Calculated properties

formula	symmetry	theory	remark	total spin moment [μB/formula unit]
Re2FePt	P-6m2, #187	r2SCAN	-	0.00
Pt10FeNi	P2/m, #10	PBEsol	not the ground state	4.77